DFT results

At the rVV10 level, WTaS₂Se₂ [P-6m2] shows a unit cell volume of 124.1 Å³ and a number of atoms in the cell of 6. According to DFT (r2SCAN), Sr2MnPbTe4 [P2/m] has a unit cell volume (Z = 1) of 271.2 Å³. At the DFT (PBE) level, Hf₂TaC₂N [P-3m1] shows a unit cell volume of 71.22 Å³ and a number of formula units Z of 1. At the DFT (PBEsol) level, potassium gold phosphide (K₂AuP) [Cmcm] shows a unit cell volume of 437.0 Å³ and a number of atoms in the cell of 16. At the DFT (PBEsol) level, Cd₂Hg₈Se₃S₅Te₂ [C2] shows a unit cell volume of 1118 Å³ and a number of formula units Z of 2. According to DFT (r2SCAN), PdCuGa6 [C2/m] has a unit cell volume (Z = 2) of 269.4 Å³. According to DFT (r2SCAN), intermetallic Ba₂ZnGa₃ [Cm] has a unit cell volume of 309.8 Å³ and a number of atoms in the cell of 12. At the hybrid DFT (HSE06) level, LiBi2OsO6 [R3] shows a unit cell volume (hexagonal axes, Z = 3) of 388.2 Å³ and a volume per atom of 12.94 Å³.